Compound & Symmetry & Functional & ΔH$_f$ [eV per atom] \\
\hline
MoCu$_2$Se$_4$ & P$\bar{4}$2m & r²SCAN+rVV10 & -0.39 \\